Simulation summary

| formula | symmetry | method | result |
|---|---|---|---|
| Na$_4$In$_3$GaS$_8$ | R-3m, #166 | r²SCAN shifted to the HSE06 gap | refractive index perpendicular to the c axis at 589 nm 2.52; n$_c$(589 nm) 2.39 |
| C10H4Br4N2 | P-1 | r²SCAN+rVV10 shifted to the HSE06 gap | index of refraction at 42° to the b-axis for a wavelength of 589 nm 1.85; principal refractive index at 589 nm (axis inclined 40° to c) 1.90; principal refractive index at 589 nm (45° from a) 1.99 |